Computed values

r²SCAN run on (110) LiO2 surface (Cccm) finished: surface formation energy = 0.26 J/m^2
r²SCAN run on Pd4In3 (R-3) finished: E_form = -0.56 eV atom⁻¹
r²SCAN run on Zr6VRh5 (Immm) finished: Zr 4d contribution to N(E_F) in states per eV per Zr atom = 0.81, V 3d contribution to N(E_F) in states per eV per V atom = 0.72, Rh 4d contribution to N(E_F) in states per eV per Rh atom = 0.56
r2SCAN+rVV10 run on amorphous Si66Zr23Zn11 oxide (remark: a learned potential made the glass) finished: density ρ = 3.14 g/cm^3
r2SCAN with spin–orbit coupling run on ordered Bi2Te1.5Se1.5 (R3m), electron carriers (remark: The undoped crystal's own electrons and holes change the coefficient by 10 μV/K or more up to 10¹⁹ per cm³ at 300 K, up to 10¹⁹ at 600 K and up to 10²⁰ at 900 K, and the second set's often at heavier doping and lower temperature too. Those values, of which some even have their sign reversed, hang on the gap, and on giving electrons and holes the same relaxation time. r2SCAN usually makes a gap too narrow. HSE06 gives these bands a gap of 0.17 eV) finished: Seebeck coefficient (1e+19 cm⁻³ doping, 300 K) = -185 uV/K, Seebeck coefficient (1e+20 cm⁻³ doping, 300 K) = -50 uV/K
LDA run on CsInS2 (R-3m) finished: lowest zone-centre optic mode frequency (negative when imaginary) = 61.04 1/cm
HSE run on Li2CdNiF6 (R3) finished: largest unsigned sphere-projected magnetic moment among nickel sites = 1.76 μ_B
r²SCAN run on Pr6Si4S17 (P-1) finished: volume per atom = 23.9 A^3/atom
OFR2 run on Y3Cu2Al (P4/mmm) (remark: doubtful: it includes the strain energy of another functional's geometry) finished: E_form = -0.30 eV atom⁻¹
HSE run on CsAgO (I4/mmm), Ag(i) defect finished: donor level (1+/0) above E_v = 0.72 eV, donor level (1+/0) below E_c = 2.03 eV, acceptor level (0/1-) above E_v = 2.08 eV, acceptor level (0/1-) below E_c = 0.67 eV
r²SCAN run on Mn on amorphous HfSiO4 (remark: a learned potential made the glass; this method failed a lab check: effective work function on HfO₂) finished: effective work function = 4.399 eV
MACE-MPA-0 (machine-learned potential) run on ordered Co3Al0.5Ga0.5 (P4/nmm), m/n superlattice, m = 2, n = 2 finished: volume per atom = 11.5 A^3/atom
r2SCAN+rVV10 run on Ca2In2S5 (P-3m1), at 300 kelvin finished: median v_g of heat-carrying phonons along the κ_max direction = 1.8 km s⁻¹, median τ_ph (heat carriers, highest-κ direction) = 18 ps
r2SCAN+rVV10 run on Ca5B3N6 (Im-3m) finished: volume per atom = 14.0 A^3/atom
r²SCAN run on ScBe5 (P6/mmm) finished: per cent change in a-axis length for a unit-cell volume change of 1 per cent = 0.34, percent c-axis strain at 1% volumetric strain = 0.33
PBEsol on HSE06 bands with spin–orbit coupling run on rhombohedral perovskite BiAlO3, electron carriers (remark: The mobility isn't shown to be converged with the carriers' mesh of wavevectors; The power factor isn't converged with the carriers' mesh of wavevectors) finished: 300 K effective density of states of the band = 3.6 ×10¹⁹ per cm³, modelled thermoelectric power at 1 × 10¹⁸ carriers/cm³ and 300 K = -440 uV/K, highest model-predicted power factor (PF) at 300 K = 7.1 μW/(cm K²), clamped-ion dielectric permittivity ε(∞) = 5.20, static dielectric constant ε_0 = 37.9, energy of the highest-frequency phonon mode = 90 meV
r²SCAN run on La2PdGe (P21/m) finished: bulk modulus = 64 GPa
r²SCAN run on La3Ag5Zn6 (C2/m), neutral Zn vacancy (6-fold site), 28-atom cell, from the pure elements finished: formation energy E_f = 0.80 eV
r2SCAN+rVV10 run on La3AuN (P4/mbm) finished: La 5d PDOS per atom integrated over occupied states = 2.0, La 5d-band center vs. E_F (occupied states) = -1.87 eV, La 4f PDOS per atom integrated over occupied states = 0.2, La 4f-band center vs. E_F (occupied states) = -2.18 eV, Au 5d PDOS per atom integrated over occupied states = 9.5, Au 5d-band center vs. E_F (occupied states) = -4.65 eV
r²SCAN run on Mn2Ni3Ga (P-3m1) finished: calculated bandgap energy = 0.00 eV
r²SCAN run on Rh5SnAs (P4/mmm), recoil-free γ-ray resonance absorption by tin-119 finished: δ(Sn) relative to CaSnO3 or SnO2 = 1.26 mm/s, Sn quadrupole splitting = 0.27 mm/s, V_zz(Sn) = -3.28 ×10²¹ V/m², electric field gradient asymmetry η at the tin nucleus = 0.00
r2SCAN with HSE06 band edges run on DyNbO4 (I41/a), F on O's site, in the growth that favours it most finished: E_form at the VBM (q = +1) = -3.05 eV, E_form at the VBM (q = 0) = 1.07 eV, E_form at the VBM (q = -1) = 6.52 eV
HSE06 with spin–orbit coupling run on NaNbO2F2 (P21/c), electron carriers finished: Seebeck coefficient (1e+18 cm⁻³ doping, 600 K) = -784 uV/K, Seebeck coefficient (1e+19 cm⁻³ doping, 600 K) = -586 uV/K, Seebeck coefficient (1e+20 cm⁻³ doping, 600 K) = -387 uV/K, Seebeck coefficient (1e+21 cm⁻³ doping, 600 K) = -187 uV/K
GGA-PBEsol run on Nb5Ga (P2/m), uniaxial strain ∥ [100]: -1.5% (remark: doubtful: it relaxed to a cell whose proportions differ from the given one's by over 8%) finished: lowest zone-centre optic mode frequency (negative when imaginary) = 99.70 1/cm
r2SCAN with HSE06 band edges run on SrLaMgTaO6 (Pc), N(O) defect, site 2a: 0.5 0.03 0.71 (remark: further charges may be stable) finished: ZPL (e⁻ capture at q = 0) = 3.71 eV, relaxation energy for electron capture in charge state 0 = 1.33 eV, mean energy of the phonons coupled to electron capture by a center of charge 0 = 51 meV, lower bound on the Huang–Rhys factor S for electron capture in charge state 0 = 25.9, peak emission energy E_em for electron capture at charge 0 (if radiative) = 2.38 eV
HSEsol run on VMo7 (R-3m), neutral Vac(V) defect, 32-site supercell finished: density of electronic states g(E) within roughly 0.4 eV on either side of the Fermi level = 0.465 states/eV per atom
GGA-PBEsol run on Ti2Ru4Ni2Al3Si (I4mm), (001) in-plane biaxial strain of -3% finished: density of electronic states g(E) within roughly 0.4 eV on either side of the Fermi level = 0.490 states/eV per atom, E_strained − E_unstrained = 33.18 meV/atom, average in-plane stress (tensile positive) = -13.73 GPa
LDA run on CaTiPt2Ga (I-4m2) finished: volume per atom = 18.3 A^3/atom
HSE run on Ta2NbWRu2 (Cmmm) finished: bulk modulus = 273 GPa
r²SCAN run on Sr2Pd4Sb3P (P-4m2) finished: density ρ = 7.44 g/cm^3
r²SCAN run on Mg5Pt4Cu (P4/mmm) finished: ħω_p = 6.42 eV, Fermi velocity v_F (rms) = 10.3 ×10⁵ m/s, resistivity–mean free path product (ρλ) = 13.1 ×10⁻¹⁶ Ω m², lowest Drude plasma frequency = 5.98 eV, largest intraband plasma frequency = 7.22 eV, resistivity–mean free path product along the best axis = 11.2 ×10⁻¹⁶ Ω m²
PET-MAD-S 1.6 (machine-learned potential) run on KRbIn2As2O (Cm) finished: lowest zone-centre optic mode frequency (negative when imaginary) = 68.13 1/cm